Formula; Symmetry; Functional; Result
chalcopyrite CdSnAs2; I-42d; r2SCAN+rVV10; states at Fermi level with spin-orbit coupling 0.001 per eV per atom
L12 TaIr3; Pm-3m; DFT (r2SCAN); "states at Fermi level with spin-orbit coupling 0.29 per eV per atom; cohesive energy with spin-orbit coupling 7.42 eV/atom"
Pd4Au2Sn; P1; DFT (r2SCAN); states at Fermi level with spin-orbit coupling 0.33 per eV per atom
tetragonal Mg2 Pt3 Ti1; P4/mmm; DFT (r2SCAN); "states at Fermi level with spin-orbit coupling 0.40 per eV per atom; cohesive energy with spin-orbit coupling 4.83 eV/atom"
monoclinic Pd1 Pt3 Ta1; C2/c; DFT (r2SCAN); states at Fermi level with spin-orbit coupling 0.69 per eV per atom
monoclinic Mo1 S6 Ta2; C2/m; r2SCAN+rVV10; states at Fermi level with spin-orbit coupling 0.25 per eV per atom
orthorhombic Ga4 Pt4 Sr3; Immm; DFT (r2SCAN); states at Fermi level with spin-orbit coupling 0.51 per eV per atom
tetragonal F2 O1 Sb2 Sr2 Ti2; I4/mmm; DFT (r2SCAN); states at Fermi level with spin-orbit coupling 0.02 per eV per atom
rhombohedral Cu1 Mg4 Pt2; R-3m; DFT (r2SCAN); "states at Fermi level with spin-orbit coupling 0.33 per eV per atom; cohesive energy with spin-orbit coupling 3.59 eV/atom"
orthorhombic Al1 Au2 Mg6; Immm; DFT (r2SCAN); states at Fermi level with spin-orbit coupling 0.29 per eV per atom
Cs6Rb2Au2O; C2/m; DFT (r2SCAN); states at Fermi level with spin-orbit coupling 0.52 per eV per atom
tetragonal Au1 Mn1 Pt2; I4/mmm; DFT (r2SCAN); states at Fermi level with spin-orbit coupling 0.57 per eV per atom
rhombohedral B1 Se2 Ta2; R-3m; r2SCAN+rVV10; states at Fermi level with spin-orbit coupling 0.30 per eV per atom
tetragonal Ni4 Pd3 Pt1; I4/mmm; DFT (r2SCAN); states at Fermi level with spin-orbit coupling 1.25 per eV per atom
tetragonal Ir2 Zr1; I41/amd; DFT (r2SCAN); "states at Fermi level with spin-orbit coupling 0.58 per eV per atom; cohesive energy with spin-orbit coupling 6.97 eV/atom"
trigonal Au1 Li2 Mg6; P-3m1; DFT (r2SCAN); states at Fermi level with spin-orbit coupling 0.29 per eV per atom
orthorhombic Al1 Au8 Mg2; Immm; DFT (r2SCAN); states at Fermi level with spin-orbit coupling 0.28 per eV per atom
tetragonal Co2 Ga2 Ir1 Mn2 Pt1; P-4m2; DFT (r2SCAN); states at Fermi level with spin-orbit coupling 0.34 per eV per atom
BaAu11Ge; C2/m; DFT (r2SCAN); states at Fermi level with spin-orbit coupling 0.27 per eV per atom
tetragonal Ir1 Ni2 V1; I-4m2; DFT (r2SCAN); "states at Fermi level with spin-orbit coupling 0.72 per eV per atom; cohesive energy with spin-orbit coupling 5.37 eV/atom"
NiRh14Ir; Amm2; DFT (r2SCAN); "states at Fermi level with spin-orbit coupling 1.25 per eV per atom; cohesive energy with spin-orbit coupling 5.26 eV/atom"
ZrOsP; P-62m; DFT (r2SCAN); "states at Fermi level with spin-orbit coupling 0.54 per eV per atom; cohesive energy with spin-orbit coupling 6.59 eV/atom"
tetragonal Pd2 Pt3 Rh1; P4/mmm; DFT (r2SCAN); states at Fermi level with spin-orbit coupling 1.52 per eV per atom
orthorhombic Ir5 Np1 P2; Immm; DFT (r2SCAN); states at Fermi level with spin-orbit coupling 0.29 per eV per atom